Calculated properties

We ran r2SCAN+rVV10 on chalcopyrite In0.5Al0.5As and found that its conventional cell volume (16 atoms) is 403.0 Å³ and its volume per atom is 25.19 Å³.